Calculated properties

Formula  Symmetry  Theory  Remark  Result
Al3P2Bi  P-4m2  r²SCAN0  -  unit cell volume (12 atoms) 282.7 Å³
AlCu2BaS4  I-42m  r²SCAN+SOC  -  conventional cell volume 335.9 Å³; number of formula units Z 2
Bi7Ga16AsS32  I4  r²SCANh  -  unit cell volume 2750 Å³; number of formula units Z 2
BiBaSb  C2/c  MACE-MPA-0 (machine-learned potential)  -  cell volume 423.2 Å³; number of atoms in the cell 12
Mg2GdLi  I4/mmm  DFT-HSE06  -  unit cell volume (8 atoms) 199.6 Å³
alpha-tungsten monocarbide  -  DFT-r2SCAN  -  unit-cell volume 20.93 Å³; number of formula units Z 1
NbMoS4  Pmmn  r²SCAN+D3(BJ)  -  unit cell volume (Z = 2) 224.1 Å³
ZnCdMg2S4  P4mm  DFT-PBE  -  unit-cell volume 147.4 Å³; number of formula units Z 1; volume per atom 18.43 Å³
LiNiVO4 (lithium nickel vanadate)  P4_122  r²SCAN+U  -  volume of the conventional unit cell 275.2 Å³; number of atoms in the cell 28
zincblende magnesium monosulfide  -  DFT-PBE  -  unit cell volume (Z = 4) 184.4 Å³
Ga2S3 (digallium trisulfide)  R-3  DFT-PBE  -  unit cell volume (hexagonal axes) 582.1 Å³; number of atoms in the cell 30
L21 SnCrRu2  -  DFT-r2SCAN  -  unit cell volume 237.4 Å³; number of formula units Z 4
CsKPH  P3m1  PET-MAD-S 1.6+D3(BJ) (machine-learned potential)  doubtful: it relaxed to a cell whose proportions differ from the given one's by over 8%  unit cell volume (4 atoms) 118.1 Å³
LaAlO3  P-6m2  DFT-PBEsol  -  unit cell volume 82.03 Å³; number of formula units Z 1
TlPtMgLu  F-43m  r²SCAN+rVV10  -  conventional cell volume (16 atoms) 309.8 Å³; volume per atom 19.36 Å³
Cd4MnIn2Te8  I-4m2  r²SCAN+rVV10  -  unit-cell volume (30 atoms) 1030 Å³; volume per atom 34.33 Å³
Pt3Ti3Ta2  Cmmm  DFT-r2SCAN  -  conventional cell volume 258.0 Å³; number of atoms in the cell 16
diamond (carbon)  -  DFT-PBEsol  -  conventional cell volume (8 atoms) 44.88 Å³
K6NI3  Fm-3m  DFT-PBEsol  -  volume of the unit cell (40 atoms) 1699 Å³
AlRbS2  Ama2  PET-MAD-S 1.6 (machine-learned potential)  -  unit cell volume 511.2 Å³; number of atoms in the cell 16
AlAg2Li  Fm-3m  DFT-PBEsol  -  unit cell volume (Z = 4) 242.3 Å³
TaHfK2O6  P4/mmm  MS-PBEl  -  unit-cell volume 137.1 Å³; number of atoms in the cell 10
Hf3SiO8  Immm  DFT-r2SCAN  -  unit cell volume (24 atoms) 271.2 Å³
PbCsI2Br  Pnma  r²SCANh  -  volume of the conventional unit cell 918.2 Å³; number of formula units Z 4; volume per atom 45.91 Å³
GaMgCe  P-62m  DFT-r2SCAN  -  volume of the unit cell 222.8 Å³; number of atoms in the cell 9
AlInB2Sb4  Cm  PET-OMAD-S (machine-learned potential)  -  unit cell volume 386.5 Å³; number of formula units Z 2; volume per atom 24.16 Å³
MgI2 (magnesium diiodide)  P3m1  HSE06+D3  -  unit cell volume 317.3 Å³; number of atoms in the cell 9
Ga8SbBr8Cl7  P1  rev-vdW-DF2  -  unit cell volume (Z = 1) 713.0 Å³
perovskite BaZrS3  Pnma  DFT-PBE  -  unit cell volume 505.8 Å³; number of formula units Z 4; volume per atom 25.29 Å³
ordered CdSe0.8Te0.2  I-4m2  PET-OMAD-S+D3(BJ) (machine-learned potential)  -  unit-cell volume (20 atoms) 566.8 Å³; volume per atom 28.34 Å³
SrCuSi  P63/mmc  DFT-PBEsol  -  unit cell volume 131.9 Å³; number of formula units Z 2
Au3Sr7  P6_3mc  DFT-r2SCAN  -  conventional cell volume (Z = 2) 770.6 Å³